Lu$_{2}$Y (space group P6/mmm) by DFT (r2SCAN) -> mass density 7.93 g/cc, energy relative to competing phases 95 meV atom⁻¹, cohesive energy E$_{c}$ 4.16 eV atom⁻¹, density of states at the Fermi level 1.03 per eV per atom
Sb$_{3}$AlN$_{3}$P (space group P3m1), lattice fixed to that of In$_{3}$AlN$_{3}$P by SCAN+rVV10 -> density of states N(E) averaged over approximately E$_{F}$ ± 0.2 eV 0.365 states/eV per atom
Rb4SSe (space group P4/mmm) by DFT (PBEsol) -> total (electronic + ionic) dielectric constant 6.2
Cu$_{18}$Sc$_{17}$TiO$_{36}$ (space group P$\bar{3}$m1) by r2SCANh -> volume per atom 12.6 Å³ per atom
Sc4MgZn3 (space group P4/mmm) by DFT (r2SCAN) -> unscreened Drude plasma frequency ħω_p 3.07 eV, lowest principal unscreened plasma frequency 2.57 eV, lowest plasmon energy ħω_pl 13.01 eV, −Re(ε)/Im(ε) at a wavelength of 633 nm 0.21, solar absorptance at zero transmittance 45 %, daylight transmittance of a 10 nm film 30 %
Ir$_{2}$AuSn$_{4}$ (space group R$\bar{3}$m) by DFT (r2SCAN) (remark: metallic, and in good metals electrons carry most of the heat) -> Pugh's ductility index (B/G) 3.12, longitudinal acoustic velocity 3.83 km/s, transverse speed of sound 1.82 km/s, average speed of sound 2.04 km/s, Debye temperature θ$_{D}$ 220 K, minimum lattice thermal conductivity 0.54 W m⁻¹ K⁻¹
InGa$_{4}$AsPSb$_{3}$ (space group P1) by MACE-MPA-0 (machine-learned potential) -> volume per atom 27.6 Å³ per atom
Mo$_{2}$C (space group P$\bar{3}$1m), evaluated at temperature T = 300 K by DFT (r2SCAN) -> phonon frequency at which cumulative κ$_{lat}$ reaches 50% of the total 97 cm⁻¹, phonon frequency at which cumulative κ$_{lat}$ reaches 90% of the total 199 cm⁻¹